Simulation summary

r2SCAN+rVV10 gives tetragonal SrTe3 (P-42_1m, tetragonal) a valence-band hole effective mass within the ab plane of 0.60 m0 and an effective mass of holes in the c direction of 0.93 m0. r2SCAN predicts that Cu6Hg3Sb4S12 (R3) has a valence-band hole effective mass within the ab plane of 0.67 m0 and an effective mass of holes in the c direction of 1.3 m0.